{"formula": "LaScZn2Al2", "sg": "P-3m1", "xc": "r2SCAN", "states at the Fermi level [per eV per atom]": 0.53}